compound & symmetry & theory & result \\
\hline
lacroixite (NaAl(PO4)F) & - & r²SCAN & average Bader volume of Na 7.7 Å^3; average Bader volume of Al 3.1 Å^3; average Bader volume of P 2.7 Å^3; average Bader volume of O 14.3 Å^3; average Bader volume of F 11.5 Å^3 \\
LaNa$_2$RbBr$_6$ & R3 & r2SCAN+rVV10 & Br 4p-band center vs. VBM (occupied states) -0.87 eV \\
AlSiP$_3$ & Pnma & r²SCAN & net magnetization 0.00 μB/atom \\
SrRuO$_3$ (010) (Pnma)/LaAlO$_3$ (01$\bar{1}$2) (R$\bar{3}$c) stack & - & r2SCAN+rVV10 & shortest distance across the interface 1.89 Å \\